- LiBa16Ag7Sc8O32 (I4/mmm): r2SCAN E_f -2.7 eV atom⁻¹